Q: What does AM05 give for PdPt₃GeSi₃ [#6]?
A: The volume of the unit cell (8 atoms) is 120.2 Å³ and the volume per atom is 15.03 Å³.

Task: estimate the DFT-r2SCAN result for Sc2AlSi2 [Immm].
Answer: volume of the unit cell 174.9 Å³ and number of formula units Z 2